Computed values

monoclinic SnCaS2 (space group P21/m, no. 11) by r2SCAN + SOC (remark: The undoped crystal's own electrons and holes change the coefficient by 10 μV/K or more up to 10¹⁸ per cm³ at 900 K, and the second set's often at heavier doping and lower temperature too. Those values hang on the gap, and on giving electrons and holes the same relaxation time. r2SCAN usually makes a gap too narrow. HSE06 gives these bands a gap of 0.81 eV) -> intrinsic carrier concentration n_i at room temperature 3.7e+13 cm⁻³, intrinsic carrier concentration n_i at T = 600 K 3.9e+16 cm⁻³, intrinsic carrier concentration n_i at T = 900 K 5.5e+17 cm⁻³
Mg2Rh5AlB2 (space group P4/mbm) by r2SCAN + SOC (remark: The undoped crystal's own electrons and holes change the coefficient by 10 μV/K or more up to 10²¹ per cm³ at 300 K, up to 10²¹ at 600 K and up to 10²¹ at 900 K, and the second set's often at heavier doping and lower temperature too. Those values hang on the overlap, and on giving electrons and holes the same relaxation time. r2SCAN can close a real gap) -> intrinsic carrier concentration n_i at room temperature 6.5e+21 cm⁻³, intrinsic carrier concentration n_i at T = 600 K 6.5e+21 cm⁻³, intrinsic carrier concentration n_i at T = 900 K 6.5e+21 cm⁻³
monoclinic Ge5TeSe4 (space group C2/m, no. 12) by HSE06 + SOC -> intrinsic carrier concentration n_i at room temperature 4e+15 cm⁻³, intrinsic carrier concentration n_i at T = 600 K 4.2e+17 cm⁻³, intrinsic carrier concentration n_i at T = 900 K 3.4e+18 cm⁻³
cubic Sn2K2O3 (space group I213, no. 199) by HSE06 + SOC -> intrinsic carrier concentration n_i at T = 900 K 7.4e+14 cm⁻³